DFT results

Pd2GaAl4 in R-3m was studied in r2SCAN, where its unit-cell volume (hexagonal axes) equals 368.6 Å³, its number of atoms in the cell equals 21 and its volume per atom equals 17.55 Å³.
CrB-type ZrAl in Cmcm was studied in r²SCAN+rVV10, where its unit-cell volume (8 atoms) equals 156.1 Å³ and its volume per atom equals 19.51 Å³.
W3Mn in Fm-3m was studied in HSE06, where its cell volume (Z = 4) equals 247.1 Å³.
In4 N1 P1 Sb2 in R3m was studied in PET-MAD-S 1.6 (machine-learned potential), where its cell volume V (hexagonal axes, Z = 3) equals 653.9 Å³ and its volume per atom equals 27.24 Å³.
C5 Si3 in P-43m was studied in LDA, where its unit-cell volume equals 71.55 Å³, its number of atoms in the cell equals 8 and its volume per atom equals 8.943 Å³.
Within PBE, Mg2Cd3O5 in R3m is found to have a volume of the unit cell (hexagonal axes) of 451.9 Å³ and a number of atoms in the cell of 30.
Within r2SCAN, Eu1 Ge2 Os2 in I4/mmm is found to have a unit cell volume of 184.5 Å³, a number of atoms in the cell of 10 and a volume per atom of 18.45 Å³.
Ga2 S3 Te1 Tl2 in Pm was studied in PBEsol, where its cell volume equals 194.0 Å³ and its number of formula units Z equals 1.
Within SCAN+rVV10, Ba1 Li2 P2 in I4/mmm is found to have a volume of the unit cell (Z = 2) of 196.7 Å³.
PtPdTe3S in Cm was studied in HSE06+D3(BJ), where its unit cell volume (12 atoms) equals 253.0 Å³.
Within r2SCAN, Mg3 Pr1 Zn4 in P4/mmm is found to have a unit cell volume of 156.6 Å³, a number of atoms in the cell of 8 and a volume per atom of 19.57 Å³.
TaWMo2 in Fm-3m was studied in PBE, where its volume of the unit cell (16 atoms) equals 261.7 Å³.